Q: What does r2SCAN shifted to the HSE06 gap give for Ag3SF in P21/c?
A: The refractive index at long wavelengths is 2.86, the electronic permittivity is 8.17, the refractive index at 589 nm is 3.39, the birefringence at long wavelengths is 0.220, the birefringence at 589 nm is 0.410 and the onset of direct absorption at 1 per μm is 1.39 eV.

Q: What does r2SCAN+rVV10 shifted to the HSE06 gap give for beta-glycine (C2H5O2N)?
A: The refractive index at long wavelengths is 1.61, the electronic permittivity is 2.60, the refractive index at 589 nm is 1.63, the birefringence at long wavelengths is 0.179, the birefringence at 589 nm is 0.189 and the Abbe number is 66.

Task: estimate the r2SCAN+rVV10 shifted to the HSE06 gap result for C7H7CuINO in P2_12_12_1, No. 19.
Answer: refractive index at long wavelengths 1.95, electronic permittivity 3.81, refractive index at 589 nm 2.11, birefringence at long wavelengths 0.206, birefringence at 589 nm 0.439 and onset of direct absorption at 1 per μm 1.51 eV

Task: estimate the r2SCAN+U shifted to the HSE06 gap result for MnTiF6 in Fm-3m, No. 225.
Answer: refractive index at long wavelengths 1.52, electronic permittivity 2.32, refractive index at 589 nm 1.55, Abbe number 32, onset of direct absorption at 1 per μm 4.11 eV and calculated onset above band gap 0.11 eV

Task: estimate the r2SCAN shifted to the HSE06 gap+SOC result for CsTlAl2Cl8 in R-3.
Answer: refractive index at long wavelengths 1.69, electronic permittivity 2.86, refractive index at 589 nm 1.72, birefringence at long wavelengths 0.004, birefringence at 589 nm 0.004 and Abbe number 38

Q: What does r2SCAN shifted to the HSE06 gap give for AgCuF3 in P-1, No. 2?
A: The refractive index at long wavelengths is 1.78, the electronic permittivity is 3.18, the refractive index at 589 nm is 1.85, the birefringence at long wavelengths is 0.048, the birefringence at 589 nm is 0.077 and the Abbe number is 14.

Q: What does r2SCAN shifted to the HSE06 gap give for In2SnS4 in Pnma, No. 62?
A: The refractive index at long wavelengths is 2.88, the electronic permittivity is 8.31, the refractive index at 589 nm is 3.35, the birefringence at long wavelengths is 0.081, the birefringence at 589 nm is 0.112 and the onset of direct absorption at 1 per μm is 1.98 eV.

Task: estimate the r2SCAN+rVV10 shifted to the HSE06 gap result for K2SiS3 in C2/m, No. 12.
Answer: refractive index at long wavelengths 1.91, electronic permittivity 3.66, refractive index at 589 nm 1.96, birefringence at long wavelengths 0.087, birefringence at 589 nm 0.101 and Abbe number 25

Q: What does r2SCAN+U shifted to the HSE06 gap give for Na2ZnNiF6 in P2_1/c, No. 14?
A: The refractive index at long wavelengths is 1.46, the electronic permittivity is 2.13, the refractive index at 589 nm is 1.47, the birefringence at long wavelengths is 0.001, the birefringence at 589 nm is 0.001 and the Abbe number is 78.

Q: What does r2SCAN+U shifted to the HSE06 gap give for KZrVF7 in Pnna, No. 52?
A: The refractive index at long wavelengths is 1.54, the electronic permittivity is 2.36, the refractive index at 589 nm is 1.56, the birefringence at long wavelengths is 0.014, the birefringence at 589 nm is 0.014 and the Abbe number is 28.

Task: estimate the r2SCAN+U shifted to the HSE06 gap result for GeV2O4F2 in Pnma, No. 62.
Answer: refractive index at long wavelengths 1.85, electronic permittivity 3.42, refractive index at 589 nm 1.89, birefringence at long wavelengths 0.025, birefringence at 589 nm 0.023 and Abbe number 26

Task: estimate the r2SCAN shifted to the HSE06 gap result for CuS3Br in Pmna, No. 53.
Answer: refractive index at long wavelengths 2.42, electronic permittivity 5.86, refractive index at 589 nm 2.60, birefringence at long wavelengths 0.413, birefringence at 589 nm 0.487 and onset of direct absorption at 1 per μm 2.74 eV

Task: estimate the r2SCAN shifted to the HSE06 gap result for Y3InO6 in Cmc2_1, No. 36.
Answer: refractive index at long wavelengths 1.97, electronic permittivity 3.87, refractive index at 589 nm 2.01, birefringence at long wavelengths 0.075, birefringence at 589 nm 0.083 and Abbe number 33

Task: estimate the r2SCAN shifted to the HSE06 gap result for Ba4ZrOs3O12 in R-3m, No. 166.
Answer: refractive index at long wavelengths 2.82, electronic permittivity 7.94, refractive index at 589 nm 1.98, birefringence at long wavelengths 1.162, birefringence at 589 nm 0.259 and onset of direct absorption at 1 per μm 1.38 eV

Q: What does r2SCAN shifted to the HSE06 gap give for KLiMgS2 in I-4m2, No. 119?
A: The refractive index at long wavelengths is 1.91, the electronic permittivity is 3.66, the refractive index at 589 nm is 1.97, the birefringence at long wavelengths is 0.016, the birefringence at 589 nm is 0.017 and the Abbe number is 23.

Task: estimate the r2SCAN+U shifted to the HSE06 gap result for PbVF6 in P-1, No. 2.
Answer: refractive index at long wavelengths 1.68, electronic permittivity 2.82, refractive index at 589 nm 1.71, birefringence at long wavelengths 0.041, birefringence at 589 nm 0.051 and Abbe number 29

Q: What does r2SCAN shifted to the HSE06 gap give for NaLi2AsO4 in Pmn2_1, No. 31?
A: The refractive index at long wavelengths is 1.61, the electronic permittivity is 2.60, the refractive index at 589 nm is 1.63, the birefringence at long wavelengths is 0.010, the birefringence at 589 nm is 0.011 and the Abbe number is 58.

Task: estimate the r2SCAN+rVV10 shifted to the HSE06 gap result for NpSn2F8 in C2/m, No. 12.
Answer: refractive index at long wavelengths 1.79, electronic permittivity 3.19, refractive index at 589 nm 1.82, birefringence at long wavelengths 0.035, birefringence at 589 nm 0.042 and Abbe number 34

Q: What does r2SCAN+rVV10 shifted to the HSE06 gap give for Rb3KCaCl6 in R-3c, No. 167?
A: The refractive index at long wavelengths is 1.59, the electronic permittivity is 2.53, the refractive index at 589 nm is 1.61, the birefringence at long wavelengths is 0.006, the birefringence at 589 nm is 0.006 and the Abbe number is 50.

Q: What does r2SCAN+rVV10 shifted to the HSE06 gap give for Ag4HfSe4 in I-42m, No. 121?
A: The refractive index at long wavelengths is 2.57, the electronic permittivity is 6.62, the refractive index at 589 nm is 2.82, the birefringence at long wavelengths is 0.033, the birefringence at 589 nm is 0.027 and the onset of direct absorption at 1 per μm is 2.34 eV.

Task: estimate the r2SCAN shifted to the HSE06 gap result for Ga2Ge2O7 in P2_1/c, No. 14.
Answer: refractive index at long wavelengths 1.77, electronic permittivity 3.13, refractive index at 589 nm 1.79, birefringence at long wavelengths 0.022, birefringence at 589 nm 0.023 and Abbe number 47

Task: estimate the r2SCAN+rVV10 shifted to the HSE06 gap result for H9Si3N in P-1.
Answer: refractive index at long wavelengths 1.65, electronic permittivity 2.71, refractive index at 589 nm 1.67, birefringence at long wavelengths 0.026, birefringence at 589 nm 0.027 and Abbe number 42

Task: estimate the r2SCAN+rVV10 shifted to the HSE06 gap result for C14H22Cu3O16S2 in P-1, No. 2.
Answer: refractive index at long wavelengths 1.65, electronic permittivity 2.71, refractive index at 589 nm 1.67, birefringence at long wavelengths 0.172, birefringence at 589 nm 0.191 and Abbe number 34

Q: What does r2SCAN shifted to the HSE06 gap give for SrGaF5 in P2_12_12_1, No. 19?
A: The refractive index at long wavelengths is 1.47, the electronic permittivity is 2.15, the refractive index at 589 nm is 1.47, the birefringence at long wavelengths is 0.006, the birefringence at 589 nm is 0.006 and the Abbe number is 110.

Task: estimate the r2SCAN+rVV10 shifted to the HSE06 gap result for CsTlY2Se4 in P-6m2, No. 187.
Answer: refractive index at long wavelengths 2.49, electronic permittivity 6.20, refractive index at 589 nm 2.68, birefringence at long wavelengths 0.023, birefringence at 589 nm 0.028 and onset of direct absorption at 1 per μm 3.07 eV

Task: estimate the r2SCAN shifted to the HSE06 gap result for CoIn2IO8 in Cmmm, No. 65.
Answer: refractive index at long wavelengths 2.10, electronic permittivity 4.40, refractive index at 589 nm 2.19, birefringence at long wavelengths 0.316, birefringence at 589 nm 0.410 and Abbe number 14

Q: What does r2SCAN+rVV10 shifted to the HSE06 gap give for (CH3NH3)2KRuBr6 in P-3m1, No. 164?
A: The refractive index at long wavelengths is 1.87, the electronic permittivity is 3.49, the refractive index at 589 nm is 2.10, the birefringence at long wavelengths is 0.062, the birefringence at 589 nm is 0.330 and the onset of direct absorption at 1 per μm is 2.09 eV.

Task: estimate the r2SCAN shifted to the HSE06 gap result for RbV2IO8 in C2/m, No. 12.
Answer: refractive index at long wavelengths 2.13, electronic permittivity 4.52, refractive index at 589 nm 2.29, birefringence at long wavelengths 0.112, birefringence at 589 nm 0.208 and onset of direct absorption at 1 per μm 2.96 eV

Q: What does r2SCAN shifted to the HSE06 gap give for BaBiAlO4 in P2_1/m, No. 11?
A: The refractive index at long wavelengths is 1.90, the electronic permittivity is 3.61, the refractive index at 589 nm is 1.95, the birefringence at long wavelengths is 0.047, the birefringence at 589 nm is 0.053 and the Abbe number is 27.

Q: What does r2SCAN+rVV10 shifted to the HSE06 gap give for BaCuScTe3 in P2_1/m, No. 11?
A: The refractive index at long wavelengths is 2.93, the electronic permittivity is 8.60, the refractive index at 589 nm is 3.74, the birefringence at long wavelengths is 0.240, the birefringence at 589 nm is 0.988 and the onset of direct absorption at 1 per μm is 1.51 eV.

Q: What does r2SCAN+rVV10 shifted to the HSE06 gap give for RbNa2BiCl6 in R3, No. 146?
A: The refractive index at long wavelengths is 1.78, the electronic permittivity is 3.16, the refractive index at 589 nm is 1.82, the birefringence at long wavelengths is 0.010, the birefringence at 589 nm is 0.012 and the Abbe number is 24.

Q: What does r2SCAN+rVV10 shifted to the HSE06 gap give for Na2TbYSe4 in P2/m, No. 10?
A: The refractive index at long wavelengths is 2.37, the electronic permittivity is 5.60, the refractive index at 589 nm is 2.52, the birefringence at long wavelengths is 0.127, the birefringence at 589 nm is 0.173 and the onset of direct absorption at 1 per μm is 3.56 eV.